DFT results

Calculations on Ca3GeN [Pm-3m] with r²SCAN yield an unscreened Drude plasma energy of 2.92 eV, a lowest-energy plasmon of 6.59 eV, an absorptance averaged over the solar spectrum in the opaque limit of 68 %, a visible transmittance T_vis at a film thickness of 10 nm of 81 % and a mean interband ε″ (800–2500 nm) of 9.7.